DFT results

1. stannic sulfide (SnS2) in Pbca, No. 61, same cell size and shape as ZrS2: r2SCAN minimum optical phonon frequency ω_min at the Γ point (imaginary modes negative) 50.87 1/cm
2. Al5N2As3 in I-4m2: r²SCAN+D3(BJ)-ATM minimum optical phonon frequency ω_min at the Γ point (imaginary modes negative) 78.58 1/cm, ε_∞ (isotropic average) 7.552, mean long-wavelength refractive index 2.748
3. SnGeSe4 in C2/m, No. 12: rVV10 minimum optical phonon frequency ω_min at the Γ point (imaginary modes negative) 54.49 1/cm
4. Mo3Ni2 in C2/m, No. 12: EAM (force field) minimum optical phonon frequency ω_min at the Γ point (imaginary modes negative) 94.22 1/cm